Simulation summary

Within PBEsol+DMFT, Mo2 Si4 Ta1 Ti1 (Pmm2) is found to have a Sommerfeld coefficient γ of 10.016 mJ/(mol K²).
Within r²SCAN, Al1 La1 (Pm-3m) is found to have a direction-averaged CLTE at room temperature of 10.23 10⁻⁶/K, a Grüneisen constant γ at room temperature of 1.094, a Cp at room temperature of 48.54 J/(mol K) and a S(298.15 K) of 78.08 J/(mol K).